Computed values

Formula  Space group  Case  Theory  Result
C16H10N4O4PbS2  P2/c  -  r2SCAN+rVV10  field gradient Vzz (Pb) -33.2 ×10²¹ V/m²; field gradient's asymmetry (Pb) 0.75; field gradient Vzz (S) -18.3 ×10²¹ V/m²; field gradient's asymmetry (S) 0.92; quadrupole coupling size (S) 30.7 MHz; highest NQR line (S) 17.4 MHz
MgIn2S4  No. 121  -  r2SCAN+rVV10  mean on site force constant (Mg) 115 N/m; mean on site force constant (In) 167 N/m; mean on site force constant (S) 132 N/m
Sr3MgRh3  No. 63  -  DFT (r2SCAN)  volume 24.7 Å³ per atom
Gd3Bi0.5Sb0.5O3  C2/m  random alloy  DFT (r2SCAN)  mixing energy 0.3 meV/atom; interaction parameter 0.009 eV per shared site; net spin moment 0.00 μB/atom; density 8.35 g/cm³; volume above Vegard's law 0.0 %